Calculated properties

CaGeRh3Sn [P-6m2, #187] by r2SCAN → ΔE_hull 44 meV/atom, cohesive energy of the solid 4.90 eV per atom, density of states at the Fermi level 0.39 per eV per atom, band-structure Sommerfeld coefficient γ_band 5.58 mJ/(mol K²), density 8.10 g/cm^3, SOC-corrected formation energy -0.642 eV per atom
Au2GaLaSn [P4/nmm, #129] by r2SCAN → ΔE_hull 0.0 meV/atom, cohesive energy of the solid 4.10 eV per atom, density of states at the Fermi level 0.35 per eV per atom, band-structure Sommerfeld coefficient γ_band 4.10 mJ/(mol K²), density 10.63 g/cm^3, SOC-corrected formation energy -0.745 eV per atom
Ca2Cu3Mg2 [C2/m, #12] by r2SCAN → ΔE_hull 72 meV/atom, cohesive energy of the solid 2.80 eV per atom, density of states at the Fermi level 0.48 per eV per atom, band-structure Sommerfeld coefficient γ_band 7.84 mJ/(mol K²), density 3.47 g/cm^3
CaN3Sr7 [P3m1, #156] by r2SCAN+rVV10 → ΔE_hull 40 meV/atom, cohesive energy of the solid 3.33 eV per atom, density of states at the Fermi level 0.28 per eV per atom, band-structure Sommerfeld coefficient γ_band 7.3 mJ/(mol K²), density 3.31 g/cm^3
CaPRu2Si [I4mm, #107] by r2SCAN → ΔE_hull 0.0 meV/atom, cohesive energy of the solid 5.48 eV per atom, density of states at the Fermi level 0.53 per eV per atom, band-structure Sommerfeld coefficient γ_band 6.20 mJ/(mol K²), density 6.13 g/cm^3
BrEu2P [R-3m, #166] by r2SCAN+rVV10 → ΔE_hull 0.0 meV/atom, cohesive energy of the solid 4.28 eV per atom, density of states at the Fermi level 0.40 per eV per atom, band-structure Sommerfeld coefficient γ_band 3.72 mJ/(mol K²), density 6.08 g/cm^3
Ca6GaSn2 [P-62m, #189] by r2SCAN → ΔE_hull 41 meV/atom, cohesive energy of the solid 3.03 eV per atom, density of states at the Fermi level 0.29 per eV per atom, band-structure Sommerfeld coefficient γ_band 6.21 mJ/(mol K²), density 3.22 g/cm^3, SOC-corrected formation energy -0.606 eV per atom
ZrFePt2 [I4/mmm] by r2SCAN → ΔE_hull 73 meV/atom, cohesive energy of the solid 6.22 eV per atom, density of states at the Fermi level 0.46 per eV per atom, band-structure Sommerfeld coefficient γ_band 4.36 mJ/(mol K²), density 14.07 g/cm^3, SOC-corrected formation energy -0.778 eV per atom
HgLaSi [Cmcm, #63] by r2SCAN → ΔE_hull 18 meV/atom, cohesive energy of the solid 3.67 eV per atom, density of states at the Fermi level 0.42 per eV per atom, band-structure Sommerfeld coefficient γ_band 2.97 mJ/(mol K²), density 8.18 g/cm^3, SOC-corrected formation energy -0.668 eV per atom
CFe4Ga2Mn2 [P4/mmm, #123] by r2SCAN → ΔE_hull 42 meV/atom, cohesive energy of the solid 4.36 eV per atom, density of states at the Fermi level 0.50 per eV per atom, band-structure Sommerfeld coefficient γ_band 10.62 mJ/(mol K²), density 7.40 g/cm^3
AuCa4Mg [C2/c, #15] by r2SCAN → ΔE_hull 71 meV/atom, cohesive energy of the solid 2.54 eV per atom, density of states at the Fermi level 0.81 per eV per atom, band-structure Sommerfeld coefficient γ_band 11.40 mJ/(mol K²), density 3.15 g/cm^3, SOC-corrected formation energy -0.305 eV per atom
NaSiP [Cmcm] by r2SCAN → ΔE_hull 43 meV/atom, cohesive energy of the solid 3.44 eV per atom, density of states at the Fermi level 0.05 per eV per atom, band-structure Sommerfeld coefficient γ_band 0.36 mJ/(mol K²), density 2.27 g/cm^3
HfPdPtRh [Pmmm, #47] by r2SCAN → ΔE_hull 19 meV/atom, cohesive energy of the solid 6.35 eV per atom, density of states at the Fermi level 0.82 per eV per atom, band-structure Sommerfeld coefficient γ_band 7.76 mJ/(mol K²), density 15.53 g/cm^3, SOC-corrected formation energy -0.946 eV per atom
Cu8In3Y [R3m, #160] by r2SCAN → ΔE_hull 12 meV/atom, cohesive energy of the solid 3.70 eV per atom, density of states at the Fermi level 0.19 per eV per atom, band-structure Sommerfeld coefficient γ_band 5.3 mJ/(mol K²), density 8.64 g/cm^3
Ti2RhPt [C2/m] by r2SCAN → ΔE_hull 25 meV/atom, cohesive energy of the solid 6.01 eV per atom, density of states at the Fermi level 0.77 per eV per atom, band-structure Sommerfeld coefficient γ_band 7.24 mJ/(mol K²), density 10.85 g/cm^3, SOC-corrected formation energy -0.882 eV per atom
La2Mg3Zn2 [C2/m, #12] by r2SCAN → ΔE_hull 53 meV/atom, cohesive energy of the solid 2.49 eV per atom, density of states at the Fermi level 0.57 per eV per atom, band-structure Sommerfeld coefficient γ_band 9.31 mJ/(mol K²), density 4.50 g/cm^3
Ce4O10U [I4/m, #87] by r2SCAN+U → ΔE_hull 7 meV/atom, density of states at the Fermi level 0.51 per eV per atom, band-structure Sommerfeld coefficient γ_band 18.0 mJ/(mol K²), density 7.86 g/cm^3, N(EF) including spin-orbit coupling 0.56 per eV per atom
Bi2GePt3 [Cmcm, #63] by r2SCAN → ΔE_hull 44 meV/atom, cohesive energy of the solid 4.56 eV per atom, density of states at the Fermi level 0.37 per eV per atom, band-structure Sommerfeld coefficient γ_band 5.22 mJ/(mol K²), density 14.32 g/cm^3, SOC-corrected formation energy -0.213 eV per atom
CrRhSe4 [C2/m, #12] by r2SCAN+rVV10 → ΔE_hull 102 meV/atom, cohesive energy of the solid 3.92 eV per atom, density of states at the Fermi level 0.58 per eV per atom, band-structure Sommerfeld coefficient γ_band 8.22 mJ/(mol K²), density 6.57 g/cm^3
ordered Sr0.5Ca0.5Zn [Pmc2_1, #26] by r2SCAN → ΔE_hull 20 meV/atom, cohesive energy of the solid 1.92 eV per atom, density of states at the Fermi level 0.71 per eV per atom, band-structure Sommerfeld coefficient γ_band 3.34 mJ/(mol K²), density 3.70 g/cm^3
As2LaZr [R-3m, #166] by r2SCAN → ΔE_hull 31 meV/atom, cohesive energy of the solid 5.39 eV per atom, density of states at the Fermi level 0.44 per eV per atom, band-structure Sommerfeld coefficient γ_band 4.16 mJ/(mol K²), density 6.48 g/cm^3
CoHf2Mn [P4/mmm, #123] by r2SCAN → ΔE_hull 97 meV/atom, cohesive energy of the solid 5.35 eV per atom, density of states at the Fermi level 0.57 per eV per atom, band-structure Sommerfeld coefficient γ_band 5.40 mJ/(mol K²), density 12.56 g/cm^3, SOC-corrected formation energy -0.193 eV per atom
Al2PrSi2 [P-3m1, #164] by r2SCAN → ΔE_hull 7 meV/atom, density of states at the Fermi level 0.34 per eV per atom, band-structure Sommerfeld coefficient γ_band 4.05 mJ/(mol K²), density 3.91 g/cm^3
Al6FeRh5 [Immm, #71] by r2SCAN → ΔE_hull 2 meV/atom, cohesive energy of the solid 5.46 eV per atom, density of states at the Fermi level 0.18 per eV per atom, band-structure Sommerfeld coefficient γ_band 5.0 mJ/(mol K²), density 7.85 g/cm^3
HfMoZn4 [F-43m] by r2SCAN → ΔE_hull 0.0 meV/atom, cohesive energy of the solid 3.18 eV per atom, density of states at the Fermi level 0.41 per eV per atom, band-structure Sommerfeld coefficient γ_band 5.76 mJ/(mol K²), density 10.07 g/cm^3, SOC-corrected formation energy -0.205 eV per atom
Sc2AgAl8 [P4/mmm] by r2SCAN → ΔE_hull 61 meV/atom, cohesive energy of the solid 3.90 eV per atom, density of states at the Fermi level 0.36 per eV per atom, band-structure Sommerfeld coefficient γ_band 9.5 mJ/(mol K²), density 3.56 g/cm^3
BLa2Pd4Rh2 [P4/mmm, #123] by r2SCAN → ΔE_hull 0.0 meV/atom, cohesive energy of the solid 5.40 eV per atom, density of states at the Fermi level 0.19 per eV per atom, band-structure Sommerfeld coefficient γ_band 4.14 mJ/(mol K²), density 10.03 g/cm^3
Ga2Pd3Pt3 [Pmmm, #47] by r2SCAN → ΔE_hull 41 meV/atom, cohesive energy of the solid 4.83 eV per atom, density of states at the Fermi level 0.87 per eV per atom, band-structure Sommerfeld coefficient γ_band 16.40 mJ/(mol K²), density 14.66 g/cm^3, SOC-corrected formation energy -0.442 eV per atom
Co3Ta4 [P6/mmm, #191] by r2SCAN → ΔE_hull 100 meV/atom, cohesive energy of the solid 6.67 eV per atom, density of states at the Fermi level 1.01 per eV per atom, band-structure Sommerfeld coefficient γ_band 16.59 mJ/(mol K²), density 14.64 g/cm^3, SOC-corrected formation energy -0.100 eV per atom
PdSn3Y2 [Cm, #8] by r2SCAN → ΔE_hull 85 meV/atom, cohesive energy of the solid 4.42 eV per atom, density of states at the Fermi level 0.59 per eV per atom, band-structure Sommerfeld coefficient γ_band 8.28 mJ/(mol K²), density 7.32 g/cm^3, SOC-corrected formation energy -0.728 eV per atom
MgSc3Zr2N6 [C2/m] by r2SCAN → ΔE_hull 13 meV/atom, cohesive energy of the solid 6.46 eV per atom, density of states at the Fermi level 0.13 per eV per atom, band-structure Sommerfeld coefficient γ_band 3.7 mJ/(mol K²), density 5.13 g/cm^3
BCoIr2Sc [P4/mmm, #123] by r2SCAN → ΔE_hull 92 meV/atom, cohesive energy of the solid 6.47 eV per atom, density of states at the Fermi level 0.28 per eV per atom, band-structure Sommerfeld coefficient γ_band 3.30 mJ/(mol K²), density 12.44 g/cm^3, SOC-corrected formation energy -0.608 eV per atom